## monoclinic Bi2 Mn1 Se4 (C2/m, #12)
r2SCAN+rVV10 results
mean electron mass: 0.32 m_e

## O1 Sn1, diffusion of interstitial H, tetragonal, 1+ charge state
CCSD(T) embedded in RPA+ results
remark: this method missed its lab check
migration barrier (within the (0 0 1) plane): 0.49 eV

## amorphous 52.3ZnO–34.1SiO₂–13.6Ga₂O₃ (mol%)
r2SCAN+rVV10 results
remark: a learned potential made the glass
density: 4.25 g/cm³

## BaSrAu (Pbca)
DFT (r2SCAN) results
mean Bader charge (Ba): 1.00 e
mean Bader charge (Sr): 1.09 e
mean Bader charge (Au): -2.09 e

## monoclinic Ag1 Au1 Br2 Cl2 (C2/c, #15)
r2SCAN+rVV10 results
exfoliation energy: 16.1 meV/Å²
exfoliation energy: 73 meV/atom
layer ionisation energy: 6.69 eV
layer electron affinity: 5.74 eV

## P4/mmm NbIr(101)/Pm3̄n trivanadium silicide (100) junction
r2SCAN+rVV10 results
work of separation: 4.74 J/m²
shortest distance across: 2.47 Å
contact potential: 0.0699 eV

## AgCrTiS4 (Cm)
DFT (r2SCAN) results
largest spin moment within a sphere: 2.69 μB

## K2Pu2O7 (P21/m)
r2SCAN+U results
computed least direct gap: 0.85 eV
computed band gap with spin-orbit coupling: 0.81 eV